DFT results

We ran DFT-PBEsol on tetragonal ordered MgHf0.5Zr0.5RhGa [P-4m2] and found that its volume of the unit cell (8 atoms) is 132.5 Å³ and its volume per atom is 16.56 Å³.

We ran DFT-PBEsol on K2PtCl6-type rubidium hafnium chloride and found that its volume of the unit cell is 1024 Å³, its number of atoms in the cell is 36 and its volume per atom is 28.46 Å³.

We ran r2SCAN+rVV10 on tetragonal thorium oxyselenide [P4/nmm] and found that its volume of the unit cell (Z = 2) is 114.1 Å³ and its volume per atom is 19.02 Å³.

When triclinic Sn2Mn2O5 [P-1] is calculated with r2SCAN+U+rVV10, the volume of the unit cell (Z = 8) is 994.3 Å³.